Simulation summary

[r2SCAN meta-GGA] In2Nb3ZrC2 (P3m1): 11 component of the elastic stiffness tensor in Voigt notation = 295 GPa, 12 component of the elastic stiffness tensor in Voigt notation = 89.9 GPa, 13 component of the elastic stiffness tensor in Voigt notation = 97.5 GPa, 33 component of the elastic stiffness tensor in Voigt notation = 276 GPa, 44 component of the elastic stiffness tensor in Voigt notation = 102 GPa, 14 component of the elastic stiffness tensor in Voigt notation = -0.5 GPa
[r2SCAN meta-GGA] Au3Sr2 (Immm): interband imaginary permittivity ε″ at 3 eV = 5.4, interband imaginary permittivity ε″ at 5 eV = 4.9
[r2SCAN meta-GGA] TiNiAl2 (P4/mmm): real dielectric function ε_1(633 nm) = -1.7, imaginary permittivity ε″ at 633 nm = 19
[MACE-MPA-0 (machine-learned potential)] Ru2MnTa3 (P4/mmm), (110) face, thickness t = 8.6 Å: surface formation energy = 2.16 J/m²
[r2SCAN meta-GGA] Ga2CaSb2O7 (R32): mean Bader effective charge Q_B of Ca = 1.69 e, mean Bader effective charge Q_B of Ga = 1.93 e, mean Bader effective charge Q_B of Sb = 1.87 e, mean Bader effective charge Q_B of O = -1.33 e
[r2SCAN+rVV10] BaTiO3(100) (Amm2) covered by RuSe2(100) (Pa-3): interfacial work of separation = 0.79 J/m², shortest nearest-neighbour distance across the interface = 2.72 Å, interface dipole potential step ΔV = -0.73 eV
[r2SCAN meta-GGA] SnGaAu (P-1), Sn-119 Mossbauer data: tin isomer shift referenced to SnO2 or CaSnO3 = 2.55 mm/s, quadrupolar splitting for Sn = -0.43 mm/s, tin electric field gradient (V_zz) = 4.86 ×10²¹ V/m², EFG asymmetry parameter η at the Sn site = 0.62
[r2SCAN+U shifted to the HSE06 gap] Fe2YO4 (P-1): calculated energy difference ΔE (absorption onset minus band gap) = 0.00 eV, direct optical absorption onset E_onset at 10 μm⁻¹ = 2.22 eV, direct-transition absorption coefficient α(589 nm) = 6.0 per μm, photovoltaic efficiency limit of a 0.5 μm film from direct optical transitions = 22.2 %
[r2SCAN meta-GGA] AlWB4 (Immm): plasma frequency ω_p = 5.94 eV, root-mean-square Fermi velocity = 6.02 ×10⁵ m/s, ρ_0λ product = 9.41 ×10⁻¹⁶ Ω m², minimum plasma energy ħω_p = 5.10 eV, Drude plasma energy (maximum over directions) = 6.71 eV, resistivity × MFP along the best axis = 8.03 ×10⁻¹⁶ Ω m²
[SevenNet-l3i5 (machine-learned potential)] Na2Hg2GeSn (P-6m2) (remark: doubtful: it relaxed to a cell whose proportions differ from the given one's by over 8%; without LO-TO splitting): highest optical phonon frequency at Γ = 166 cm-1
[r2SCAN+rVV10] C18H20N8O2Pt (P-1): energy above the convex hull = 191 meV/atom, cohesive energy E_c = 4.93 eV per atom, density ρ = 2.06 g/cm3, formation enthalpy with spin-orbit coupling = -0.115 eV per atom
[r2SCAN meta-GGA] Au5Pd4Sc (P-1): scandium electric field gradient (V_zz) = 0.97 ×10²¹ V/m², EFG asymmetry parameter η at the Sc site = 0.52, magnitude of e²qQ/h at the Sc site = 5.16 MHz, highest ν_NQR(Sc) = 1.08 MHz
[r2SCAN shifted to the HSE06 gap] NbCr3Na2Se8 (P2/m): calculated energy difference ΔE (absorption onset minus band gap) = 0.03 eV, direct optical absorption onset E_onset at 10 μm⁻¹ = 1.04 eV, direct-transition absorption coefficient α(589 nm) = 17 per μm, photovoltaic efficiency limit of a 0.5 μm film from direct optical transitions = 19.4 %
[r2SCAN+U with independent particles and HSE06's gap, at long wavelengths] MnCs4F6 (R-3c), gap: HSE06, wavelength: 589, thickness: 500: n(0) (IPA) = 1.53, IPA birefringence Δn(0) in the static limit = 0.000
[r2SCAN meta-GGA] CaSiTeO6 (P-6c2): modulus of elasticity in shear = 62 GPa, modulus of elasticity = 160 GPa
[r2SCAN meta-GGA] UK2Rb3O6 (C2/m): energy separation to the next valence band of the same spin = 0.00 eV